1. BaNi2Ge (#59): DFT (r2SCAN) reflectance at a wavelength of 450 nm 45 %, reflectance at a wavelength of 550 nm 51 %, reflectance at a wavelength of 633 nm 54 %, reflectance at a wavelength of 650 nm 54 %
2. Sr2Pt3Ga5 (#72): DFT (r2SCAN) reflectance at a wavelength of 450 nm 46 %, reflectance at a wavelength of 550 nm 54 %, reflectance at a wavelength of 633 nm 60 %, reflectance at a wavelength of 650 nm 60 %
3. Ca2AgIn7 (#115): DFT (r2SCAN) reflectance at a wavelength of 450 nm 68 %, reflectance at a wavelength of 550 nm 62 %, reflectance at a wavelength of 633 nm 63 %, reflectance at a wavelength of 650 nm 62 %
4. HfRu2RhB (#123): DFT (r2SCAN) reflectance at a wavelength of 450 nm 50 %, reflectance at a wavelength of 550 nm 45 %, reflectance at a wavelength of 633 nm 45 %, reflectance at a wavelength of 650 nm 45 %
5. Co4RhIr (F-43m): DFT (r2SCAN) reflectance at a wavelength of 450 nm 49 %, reflectance at a wavelength of 550 nm 57 %, reflectance at a wavelength of 633 nm 67 %, reflectance at a wavelength of 650 nm 67 %
6. YScIn2 (#123): DFT (r2SCAN) reflectance at a wavelength of 450 nm 51 %, reflectance at a wavelength of 550 nm 51 %, reflectance at a wavelength of 633 nm 48 %, reflectance at a wavelength of 650 nm 47 %
7. Ba3SrAl8 (R3m): DFT (r2SCAN) reflectance at a wavelength of 450 nm 58 %, reflectance at a wavelength of 550 nm 58 %, reflectance at a wavelength of 633 nm 63 %, reflectance at a wavelength of 650 nm 65 %
8. LaYSb (#139): r²SCAN+rVV10 reflectance at a wavelength of 450 nm 39 %, reflectance at a wavelength of 550 nm 34 %, reflectance at a wavelength of 633 nm 33 %, reflectance at a wavelength of 650 nm 35 %